With DFT-r2SCAN, we obtain for tetragonal MgC2 in P4_2/mnm a unit cell volume of 76.45 Å³, a number of formula units Z of 2 and a volume per atom of 12.74 Å³.

Calculations on monoclinic HfTiO4 in P2/c with MACE-MPA-0+D3(BJ) (machine-learned potential) yield a volume of the unit cell (12 atoms) of 153.4 Å³.

Calculations on CaRu4B4 in P42/n with DFT-PBEsol yield a conventional cell volume of 218.5 Å³ and a number of atoms in the cell of 18.

With r2SCAN+rVV10, we obtain for monoclinic GaPSeS3 in P2_1/c a volume of the conventional unit cell of 575.0 Å³ and a number of formula units Z of 4.

With DFT-PBEsol, we obtain for Ba2TlInBr5Cl in P1 a unit cell volume (10 atoms) of 400.2 Å³.

With DFT-PBEsol, we obtain for NbOsBi in F-43m a unit-cell volume of 247.7 Å³ and a number of formula units Z of 4.

With GFN1-xTB (tight binding), we obtain for SnGeSi3 in R3m a unit cell volume (hexagonal axes, 30 atoms) of 730.2 Å³ and a volume per atom of 24.34 Å³.

With PET-OMAD-S (machine-learned potential), we obtain for monoclinic Ag2Nb2SeS5 in Cm a volume of the conventional unit cell of 363.3 Å³, a number of formula units Z of 2 and a volume per atom of 18.17 Å³.